formula & symmetry & functional & unit-cell volume [Å³] & number of atoms in the cell \\
\hline
orthorhombic nickel monophosphide (NiP) & Cmcm, No. 63 & r2SCAN+SOC & 97.10 & 8 \\